## AlIn3As2Sb2 (Cm), Sn_Sb (site 3 of 4), substituted fraction x = 1/8
PBEsol results
remark: doubtful: it includes the strain energy of another functional's geometry
substitution energy: 0.79 eV

## Cr4LaSe8 (R-3m), Mn_Cr (site 2 of 2), substituted fraction x = 1/8
PBEsol results
substitution energy: 0.01 eV

## AgCd2GaS4 (Pmn21), Pt substituting for Ag, 1 in 4
MACE-MPA-0 (machine-learned potential) results
substitution energy: 1.38 eV

## MoWTaP3 (R3), Zr_Ta, substituted fraction x = 1/4
r2SCAN+SOC results
substitution energy: -0.61 eV

## Y5SnS4 (I4/m), Se substituting for S, 1 in 12
PET-OMat-S (machine-learned potential) results
substitution energy: 0.37 eV

## AgCuInGaSe4 (I-4), Pb substituting for Cu, 1 in 4
r2SCAN+rVV10+SOC results
remark: doubtful: it includes the strain energy of another functional's geometry
substitution energy: 1.55 eV

## CsCl-type InRh (Pm-3m), Pb_In, substituted fraction x = 1/16
PBEsol results
substitution energy: 1.43 eV

## w-boron nitride, Ga_B, substituted fraction x = 1/36
r2SCAN results
substitution energy: 4.56 eV

## Bi2Na (Fd-3m), Ge_Bi, substituted fraction x = 1/16
PBEsol results
remark: doubtful
substitution energy: 0.61 eV

## Hf4C2SbTe (P-6m2), B_C, substituted fraction x = 1/8
HSE06 results
substitution energy: 0.37 eV

## CuNi6Ge (P-6m2), Fe_Ni (site 1 of 2), substituted fraction x = 1/18
PBEsol results
substitution energy: 0.00 eV

## Al2Ta3C (P4132), O_C, substituted fraction x = 1/4
HSE06 results
remark: doubtful: it includes the strain energy of another functional's geometry
substitution energy: -1.71 eV

## Ga7InTeSe7 (P3m1), Cl_Se (site 3 of 7), substituted fraction x = 1/21
LDA results
remark: doubtful: it includes the strain energy of another functional's geometry
substitution energy: 0.45 eV

## ZrHf3SSe7 (P3m1), Bi_Se (site 7 of 7), substituted fraction x = 1/21
rVV10 results
substitution energy: 2.77 eV

## RbF2 (I4/mmm), Ba_Rb, substituted fraction x = 1/8
r2SCAN+D3(BJ)+SOC results
substitution energy: -6.52 eV

## ZnHg2STe2 (I-4m2), Sb_S, substituted fraction x = 1/5
PET-OMat-S (machine-learned potential) results
substitution energy: 0.75 eV